YBO2Se in Cmc2_1, [010] axis strained uniaxially by +2.4%
functional: DFT-HSE06
longest O bond length in the first coordination shell: 1.387 Å
strain averaged over the two transverse directions: -0.393 %